Computed values

At the DFT (r2SCAN) level, Ba8Ta7TcO16N8 (P4mm) shows a volume of the conventional unit cell of 566.4 Å³ and a number of formula units Z of 1.